First-principles data

At the BEEF-vdW level, beta-magnesium molybdate shows a unit cell volume (48 atoms) of 676.3 Å³. According to r2SCAN+rVV10, Tl2Zn2CrSe4 (C2/m, no. 12) has a unit cell volume of 437.0 Å³, a number of formula units Z of 2 and a volume per atom of 24.28 Å³. At the BEEF-vdW level, TaNb3Ni2Si4 (Cm, no. 8) shows a unit cell volume of 286.3 Å³ and a number of atoms in the cell of 20. According to MACE-MPA-0 (machine-learned potential), HfTi5Zr2O2 (I4/mmm) has a unit cell volume of 315.5 Å³ and a number of formula units Z of 2. According to LDA, NiCu (Pm-3m) has a unit cell volume (2 atoms) of 20.87 Å³. At the PBEsol level, MgAg2SnSe4 (C2, no. 5) shows a unit cell volume (16 atoms) of 427.4 Å³. At the PBEsol level, RhCoP (P4/nmm) shows a unit cell volume of 69.58 Å³ and a number of formula units Z of 2. At the TM level, K2TaBr4I2 (I4/mmm, no. 139) shows a unit cell volume (Z = 2) of 601.1 Å³. According to OFR2, Ba2TeO (P4/mmm, no. 123) has a unit cell volume of 134.5 Å³ and a number of atoms in the cell of 4. At the r2SCAN level, InGaAl5Sb5As2 (P1, no. 1) shows a unit cell volume (14 atoms) of 392.0 Å³. According to EAM (force field), FeCo2Pt5Ni2 (P2/m, no. 10) has a unit cell volume of 127.6 Å³, a number of atoms in the cell of 10 and a volume per atom of 12.76 Å³. At the PET-OMat-S (machine-learned potential) level, PtNi7 (Fm-3m, no. 225) shows a unit cell volume (Z = 4) of 367.7 Å³. At the r2SCAN level, La3CoPd (P2_1/c, no. 14) shows a unit cell volume (20 atoms) of 528.4 Å³ and a volume per atom of 26.42 Å³. At the LDA level, NbCu2 (Immm, no. 71) shows a unit cell volume of 78.09 Å³ and a number of formula units Z of 2. At the r2SCAN level, LaCuSe2 (P2_1/c, no. 14) shows a unit cell volume of 373.0 Å³ and a number of atoms in the cell of 16. According to PBEsol, TaNb3P4 (Cm, no. 8) has a unit cell volume of 248.3 Å³ and a number of formula units Z of 2. According to PBE+U, MgCo3Ti4O12 (Im-3, no. 204) has a unit cell volume (Z = 2) of 416.0 Å³. According to MACE-MPA-0 (machine-learned potential), InGaP2 (R-3m, no. 166) has a unit cell volume (hexagonal axes) of 562.0 Å³ and a number of formula units Z of 6. At the PBE level, antiperovskite ZnCNi3 shows a unit cell volume (5 atoms) of 53.65 Å³. At the rev-vdW-DF2 level, ZrSeTe (P2_1/m, no. 11) shows a unit cell volume of 167.8 Å³ and a number of formula units Z of 2. According to PBEsol, WAu5 (Cmmm, no. 65) has a unit cell volume (12 atoms) of 201.5 Å³. According to r2SCAN, LiGaSiO4 (Pna2_1, no. 33) has a unit cell volume (Z = 4) of 332.6 Å³. At the r2SCAN level, Ga2AlSbAs2 (P3m1, no. 156) shows a unit cell volume (6 atoms) of 149.6 Å³. According to MS-B86bl, SrMgO2 (P4/mmm, no. 123) has a unit cell volume (Z = 1) of 57.72 Å³ and a volume per atom of 14.43 Å³. At the r2SCAN level, WNi5PtCu5 (Cm, no. 8) shows a unit cell volume (24 atoms) of 281.8 Å³. At the vdW-DF2 level, La2Te2S (R-3m, no. 166) shows a unit cell volume (hexagonal axes) of 585.8 Å³, a number of atoms in the cell of 15 and a volume per atom of 39.05 Å³. According to HSE06, ScGa7N8 (Cm) has a unit cell volume (32 atoms) of 375.7 Å³. According to r2SCAN, AuAl5Si4 (Cmcm, no. 63) has a unit cell volume of 747.6 Å³, a number of formula units Z of 4 and a volume per atom of 18.69 Å³. According to r2SCAN, TaPt3 (Pmmn, no. 59) has a unit cell volume of 124.7 Å³, a number of formula units Z of 2 and a volume per atom of 15.59 Å³. At the r2SCAN+rVV10 level, BaPoO3 (R3c) shows a unit cell volume (hexagonal axes, Z = 6) of 513.6 Å³ and a volume per atom of 17.12 Å³. At the MEAM (force field) level, L12 FePt3 (remark: not the ground state) shows a unit cell volume of 56.79 Å³, a number of formula units Z of 1 and a volume per atom of 14.20 Å³. At the r2SCAN level, MoPF6 (R-3, no. 148) shows a unit cell volume (hexagonal axes, 24 atoms) of 318.8 Å³.